Calculated properties

HfNb2Mo3 (Cmmm)
functional: MACE-MPA-0 (machine-learned potential)
lowest zone-center optical phonon frequency (negative if imaginary): 110.9 1/cm

Al1 Bi1 F6 (R-3), electrons
functional: HSE06 + SOC
remark: The electrons are so heavy that they may hop rather than move in bands, which the calculation assumes
600 K Seebeck coefficient when doped to 1e+18 carriers per cubic centimeter: -818 μV/K
600 K Seebeck coefficient when doped to 1e+19 carriers per cubic centimeter: -620 μV/K
600 K Seebeck coefficient when doped to 1e+20 carriers per cubic centimeter: -421 μV/K
600 K Seebeck coefficient when doped to 1e+21 carriers per cubic centimeter: -221 μV/K